Calculated properties

Pt3Zn2O8 (P4332) by DFT (r2SCAN) => cell volume 610.0 Å³, number of atoms in the cell 52
Pb2Si (Imm2) by PET-OMAD-S (machine-learned potential) => cell volume 397.8 Å³, number of atoms in the cell 12, volume per atom 33.15 Å³
SnSe (R-3m) by r2SCAN+rVV10+SOC => cell volume (hexagonal axes, Z = 6) 343.5 Å³
TiCCl4F4 (P-1) by r2SCAN+rVV10 => cell volume (Z = 2) 372.6 Å³
TiB2 (R-3m) by PET-OMat-S (machine-learned potential) => cell volume (hexagonal axes) 167.6 Å³, number of formula units Z 6, volume per atom 9.311 Å³
Ir2PtCoGe2Si6 (Pm) by MACE-MPA-0 (machine-learned potential) => cell volume 188.0 Å³, number of formula units Z 1, volume per atom 15.66 Å³
CdPbSSe (Amm2) by rev-vdW-DF2 => cell volume (Z = 2) 201.4 Å³, volume per atom 25.17 Å³
Pt4SiGe3 (Pm) by PET-MAD-S 1.6 (machine-learned potential) => cell volume 129.0 Å³, number of atoms in the cell 8
Cu6Sr2P3 (P-62m) by DFT (r2SCAN) => cell volume (Z = 1) 194.4 Å³, volume per atom 17.67 Å³
Cs5CuGaSb3 (R3m) by r2SCAN+rVV10 => cell volume (hexagonal axes) 1431 Å³, number of formula units Z 3, volume per atom 47.70 Å³
Ag2AuSb (P3m1) by RPBE => cell volume (Z = 1) 84.59 Å³
Sr2PtSi3 (Fmmm) by DFT (r2SCAN) => cell volume 1109 Å³, number of formula units Z 8, volume per atom 23.10 Å³
Y3LaAs4 (Pm-3m) by DFT (LDA) => cell volume 195.1 Å³, number of atoms in the cell 8
Si3As2Se3 (P2/c) by r2SCAN+rVV10 => cell volume (Z = 2) 396.3 Å³
Ga4N3P (P-43m) by PET-OMAD-S (machine-learned potential) => cell volume 106.7 Å³, number of formula units Z 1
Mg56Si7CN48 (F222) by DFT (r2SCAN) => cell volume 5018 Å³, number of formula units Z 4, volume per atom 11.20 Å³
GaIn2ScN4 (C2/m) by DFT (r2SCAN) => cell volume 184.7 Å³, number of atoms in the cell 16
YCdSn2 (Amm2) by DFT (PBE) => cell volume 222.1 Å³, number of atoms in the cell 8
Ti2N2S (Cmc21) by DFT (PBEsol) => cell volume (20 atoms) 352.9 Å³
VTaO5 (Pnma) by r2SCAN+U => cell volume (Z = 4) 460.6 Å³
NiBaF4 (Cmc21) by r2SCAN+U => cell volume (24 atoms) 350.2 Å³
Nb8Li23NaO32 (Cm) by hybrid DFT (HSE06) => cell volume 1199 Å³, number of formula units Z 2
B2O3 (I4/mcm) by DFT (r2SCAN) => cell volume (40 atoms) 434.8 Å³
BeF2 (I4132) by DFT (r2SCAN) => cell volume 841.7 Å³, number of formula units Z 12
AlNi6Ti5 (Immm) by hybrid DFT (HSE06) => cell volume (24 atoms) 314.2 Å³
Li2PtGa (F-43m) by DFT (r2SCAN) => cell volume (16 atoms) 217.4 Å³
U2ThSb2As3 (P4/nmm) by DFT (r2SCAN) => cell volume (Z = 2) 414.2 Å³
TiNi5Li2O8 (Immm) by DFT (r2SCAN) => cell volume 285.4 Å³, number of formula units Z 2, volume per atom 8.920 Å³
In2LiCsBr8 (R32) by r2SCAN+rVV10 => cell volume (hexagonal axes) 1212 Å³, number of atoms in the cell 36
Cu2CeSi2 (I4/mmm) by DFT (PBEsol) => cell volume 157.9 Å³, number of formula units Z 2
Hg3TeI4 (Cc) by r2SCAN+rVV10 => cell volume 1253 Å³, number of formula units Z 4
K4Ca4AsP3 (I4mm) by DFT (r2SCAN) => cell volume 765.6 Å³, number of atoms in the cell 24